- Ti2WSn in Cmcm: r2SCAN unit-cell volume 274.6 Å³, number of atoms in the cell 16
- TaW5N6 in Pm: PBE cell volume 125.6 Å³, number of formula units Z 1, volume per atom 10.47 Å³
- Ca4Pd3 in R-3m: r2SCAN cell volume V (hexagonal axes) 518.1 Å³, number of atoms in the cell 21, volume per atom 24.67 Å³
- Pt3NiGeSi3 in Pm: PBE cell volume (Z = 1) 119.8 Å³
- high cristobalite (silicon dioxide): PBEsol volume of the unit cell (24 atoms) 410.2 Å³
- CdHgO2 in I-42d: SevenNet-0 (machine-learned potential) cell volume V 284.0 Å³, number of formula units Z 4
- niobium vanadium beryllium boride (Nb$_{4}$V$_{12}$BeB$_{9}$) in P4/mcc: r2SCAN cell volume 569.9 Å³, number of formula units Z 2
- lithium thioantimonate in P$\bar{4}$3m: r2SCAN+rVV10 volume of the unit cell 220.9 Å³, number of formula units Z 1
- titanium vanadium lead sulfide (TiVPb$_{2}$S$_{8}$) in P$\bar{3}$m1: r2SCAN+D3(BJ) unit cell volume 256.8 Å³, number of formula units Z 1
- Y-Pt-Ga compound Y$_{4}$PtGa$_{3}$ in Imm2: r2SCAN cell volume V 375.1 Å³, number of atoms in the cell 16, volume per atom 23.44 Å³
- Ti-Rh compound TiRh$_{2}$ in Cmmm: PBEsol volume of the unit cell 167.9 Å³, number of formula units Z 4
- ε-gallium(II) selenide: LDA unit cell volume 189.5 Å³, number of formula units Z 4
- Li3GdRh5B in P2/m: r2SCAN unit cell volume 276.2 Å³, number of atoms in the cell 20, volume per atom 13.81 Å³
- LaYO2Te in I4mm: r2SCAN unit cell volume 208.0 Å³, number of formula units Z 2, volume per atom 20.80 Å³
- Ag-Al compound Ag$_{2}$Al$_{7}$ in P$\bar{3}$1m: MS-B86bl cell volume 148.9 Å³, number of formula units Z 1
- SiGe in Cm: PET-MAD-S 1.6 (machine-learned potential) conventional cell volume 256.8 Å³, number of atoms in the cell 12
- copper bismuth oxide (CuBiO$_{3}$) in P2$_{1}$/c: r2SCAN cell volume V (20 atoms) 272.3 Å³, volume per atom 13.61 Å³
- CoMoC$_{2}$O$_{4}$N$_{2}$H$_{8}$ in P2$_{1}$/c: r2SCAN+rVV10 unit cell volume 658.1 Å³, number of atoms in the cell 72
- TaRuIrCu in Pmmm: SCAN+rVV10 cell volume V (4 atoms) 55.15 Å³, volume per atom 13.79 Å³
- Th-Pt compound Th$_{3}$Pt$_{5}$ in P$\bar{6}$2m: r2SCAN unit cell volume 176.2 Å³, number of atoms in the cell 8
- Ba-Au-Ga compound BaAu$_{2}$Ga$_{2}$ in I4/mmm: r2SCAN cell volume V (10 atoms) 232.0 Å³
- Sc2GaVO6 in R3: r2SCAN+U cell volume (hexagonal axes, Z = 3) 321.9 Å³
- Ni-Au-Sn compound NiAuSn$_{4}$ in P4/mmm: OFR2 volume of the unit cell (Z = 1) 133.7 Å³
- Li-Mg-Pt-Sn compound LiMgPtSn in F$\bar{4}$3m: r2SCAN unit cell volume (16 atoms) 266.9 Å³
- MgPt9Zn2 in P4/mmm: r2SCAN volume of the unit cell (Z = 1) 178.8 Å³
- InGe$_{2}$As in Pmn2$_{1}$: r2SCAN+rVV10 conventional cell volume 202.6 Å³, number of formula units Z 2, volume per atom 25.33 Å³
- Rb2AuGaCl6 in Fm-3m: PBEsol unit cell volume (Z = 4) 1021 Å³
- TlPuO3(SeO3) in P1: r2SCAN+U conventional cell volume 167.6 Å³, number of atoms in the cell 9, volume per atom 18.62 Å³
- barium strontium ruthenium selenide (Ba$_{2}$SrRuSe$_{6}$) in I4/m: PBEsol volume of the conventional unit cell (Z = 2) 554.5 Å³
- VO(AsO4) in P21/c: r2SCAN+rVV10 cell volume (Z = 4) 328.4 Å³
- cobalt rhenium oxide (Co$_{2}$Re$_{2}$O$_{7}$) in R$\bar{3}$m: PBE+U cell volume V (hexagonal axes, Z = 6) 766.9 Å³
- Cd3Mg5S6Se2 in P3m1: HSE06 volume of the conventional unit cell (16 atoms) 392.9 Å³